DFT results

La4MgTe7 [Cm, #8] by r2SCAN+rVV10 shifted to the HSE06 gap -> calculated onset above band gap 0.88 eV, onset of direct absorption at 10 per μm 2.53 eV, direct absorption at 589 nm 4.4 per μm, efficiency of an ideal solar cell 0.5 μm thick by direct absorption 13.2 %
Na2CeUSe4 [P2/m] by r2SCAN+rVV10 shifted to the HSE06 gap -> calculated onset above band gap 0.03 eV, onset of direct absorption at 10 per μm 1.45 eV, direct absorption at 589 nm 10 per μm, efficiency of an ideal solar cell 0.5 μm thick by direct absorption 32.1 %
LaCoS3 [Pnma, #62] by r2SCAN shifted to the HSE06 gap -> calculated onset above band gap 0.38 eV, onset of direct absorption at 10 per μm 1.49 eV, direct absorption at 589 nm 35 per μm, efficiency of an ideal solar cell 0.5 μm thick by direct absorption 20.9 %
CuInI3Br [P1, #1] by r2SCAN+rVV10 shifted to the HSE06 gap -> calculated onset above band gap 0.06 eV, onset of direct absorption at 10 per μm 2.97 eV, direct absorption at 589 nm 0.00 per μm, efficiency of an ideal solar cell 0.5 μm thick by direct absorption 12.1 %
Rb5AuPoO2 [P4/mmm, #123] by r2SCAN shifted to the HSE06 gap+SOC -> calculated onset above band gap 0.47 eV, onset of direct absorption at 10 per μm 3.06 eV, direct absorption at 589 nm 0.00 per μm, efficiency of an ideal solar cell 0.5 μm thick by direct absorption 9.4 %
MgHgZn2S4 [I-42m, #121] by r2SCAN shifted to the HSE06 gap -> calculated onset above band gap 0.03 eV, onset of direct absorption at 10 per μm 3.65 eV, direct absorption at 589 nm 0.00 per μm, efficiency of an ideal solar cell 0.5 μm thick by direct absorption 8.4 %
Tl6UO6 [R-3, #148] by r2SCAN shifted to the HSE06 gap -> calculated onset above band gap 0.03 eV, onset of direct absorption at 10 per μm 3.53 eV, direct absorption at 589 nm 0.00 per μm, efficiency of an ideal solar cell 0.5 μm thick by direct absorption 7.1 %
Rb2Zn2SnTe4 [C2/m, #12] by r2SCAN+rVV10 shifted to the HSE06 gap -> calculated onset above band gap 0.50 eV, onset of direct absorption at 10 per μm 2.79 eV, direct absorption at 589 nm 2.8 per μm, efficiency of an ideal solar cell 0.5 μm thick by direct absorption 17.7 %
Y3CuSnSe7 [P63, #173] by r2SCAN shifted to the HSE06 gap -> calculated onset above band gap 0.27 eV, onset of direct absorption at 10 per μm 2.74 eV, direct absorption at 589 nm 0.21 per μm, efficiency of an ideal solar cell 0.5 μm thick by direct absorption 16.5 %
Ge2SiAs3 [C2/m] by r2SCAN+rVV10 shifted to the HSE06 gap -> calculated onset above band gap 0.38 eV, onset of direct absorption at 10 per μm 2.29 eV, direct absorption at 589 nm 6.1 per μm, efficiency of an ideal solar cell 0.5 μm thick by direct absorption 21.9 %
K3YPu2S6 [C2/m] by r2SCAN+rVV10 shifted to the HSE06 gap -> calculated onset above band gap 0.05 eV, onset of direct absorption at 10 per μm 3.42 eV, direct absorption at 589 nm 0.00 per μm, efficiency of an ideal solar cell 0.5 μm thick by direct absorption 8.0 %
CaBiMnO5 [P21/c, #14] by r2SCAN+U shifted to the HSE06 gap -> calculated onset above band gap 0.06 eV, onset of direct absorption at 10 per μm 3.13 eV, direct absorption at 589 nm 0.00 per μm, efficiency of an ideal solar cell 0.5 μm thick by direct absorption 7.7 %